DFT results

Formula & Symmetry & Functional & Result \\
\hline
C₁₈H₁₃NO₂ & #2 & r2SCAN+rVV10 & volume of the unit cell 631.7 Å³; number of atoms in the cell 68 \\
ZnPtUO6 & P312 & HSE06 & unit-cell volume 104.4 Å³; number of formula units Z 1 \\
Pt2AgZn & Pmmm & MS0 & unit cell volume (4 atoms) 59.11 Å³ \\
Rb₂Ti₃F₁₄ & #174 & r2SCAN+U & unit cell volume 330.2 Å³; number of formula units Z 1 \\
GaBiS & #12 & r2SCAN+D3(BJ) & cell volume V (12 atoms) 323.7 Å³; volume per atom 26.97 Å³ \\
Hf2ZrTa3Cu2 & I4mm & BEEF-vdW & unit-cell volume 295.8 Å³; number of formula units Z 2; volume per atom 18.49 Å³ \\
SrZr₃O₆ & #155 & r2SCAN & volume of the conventional unit cell (hexagonal axes) 397.5 Å³; number of formula units Z 3 \\
NaAgIn₂S₄ & #82 & r2SCAN+rVV10 & cell volume 403.5 Å³; number of formula units Z 2; volume per atom 25.22 Å³ \\